Computed values

Within r2SCAN, tetragonal Sc5Co2In2Ga (space group P4/mbm) is found to have a bare plasma frequency ωpl of 2.93 eV, a √⟨v_F²⟩ of 3.28 ×10⁵ m/s, a ρ·λ of 21.3 ×10⁻¹⁶ Ω m², a smallest principal plasma frequency of 2.23 eV, a largest principal plasma frequency of 3.97 eV and a ρ0λ along the best axis of 14.1 ×10⁻¹⁶ Ω m².